Computed values

HSE06+BSE predicts that SrNiSO6 (P312) (+0.5% biaxial strain in the (0001) plane) has an E$_{X}$ (lowest bright state) of 2.295 eV.
HSE06 hybrid DFT gives Cd substituting for In in InGa2AlSb4 (C2) (1 in 6) a calculated widest gap in the density of states around E$_{F}$ of 0.634 eV and a calculated energy separation between the highest filled and lowest empty states of 0.000 eV.
r2SCAN meta-GGA gives Sr2Fe2Ge2N (C2/m) a Sr-site V$_{zz}$ of -1.42 ×10²¹ V/m², a quadrupole asymmetry parameter for strontium of 0.89, a magnitude of e²qQ/h at the Sr site of 10.5 MHz, a Sr NQR frequency ν$_{NQR}$ (highest line) of 1.63 MHz, a Fe-site V$_{zz}$ of -4.04 ×10²¹ V/m² and a quadrupole asymmetry parameter for iron of 0.04.
r2SCAN meta-GGA gives LaIrGa$_{2}$Al$_{4}$ (P4/mmm, tetragonal) a reflectivity at 450 nm of 50 %, a reflectivity at 550 nm of 50 %, a reflectivity at 633 nm of 52 % and a reflectivity at 650 nm of 53 %.
r2SCAN meta-GGA predicts that the (102) Cu[B(OH)$_{4}$]Cl surface (P4/n, tetragonal) (Cl (out of Cu$_{2}$O$_{2}$H$_{2}$Cl$_{2}$) termination above H (out of OH), O (out of BO), half a plane of H, half a plane of H, O, B (out of BO), O (out of OH), Cu$_{2}$O$_{2}$H$_{2}$Cl (out of Cu$_{2}$O$_{2}$H$_{2}$Cl$_{2}$) and OH) has a position of filled surface states above the valence band edge of 0.41 eV and an azimuthally averaged tensile surface stress of 0.1 N/m.
r2SCAN meta-GGA gives Nb$_{2}$MoCu (P4/mmm, tetragonal) a Bader partial charge averaged over Nb sites of 0.71 e, a Bader partial charge averaged over Mo sites of -0.57 e and a Bader partial charge averaged over Cu sites of -0.85 e.
r2SCAN meta-GGA predicts that O6RuScSr2 (P2_1/c) has an average volume per atom of 12.7 Å³ per atom.
r2SCAN meta-GGA predicts that La$_{4}$COS$_{2}$ (P2/m, monoclinic) has an interband imaginary permittivity ε″ at 3 eV of 3.1 and an interband imaginary permittivity ε″ at 5 eV of 4.3.